Compound; Space group; Method; Volume of the unit cell (Z = 4) [Å³]
PtGeS; Pca21; GGA-PBEsol; 201.3